HSE06 gives a substitutional Cu impurity at the Ag site in Ag2ZnIn (I4/mmm, #139) (1 in 16) an energy of substitution of 0.11 eV.
r²SCAN+SOC gives a substitutional Hf impurity at the Ta site (site 3 of 3) in Ta5Ru3 (P4/mmm, #123) (1 in 20) (remark: doubtful: it includes the strain energy of another functional's geometry) an energy of substitution of -0.56 eV.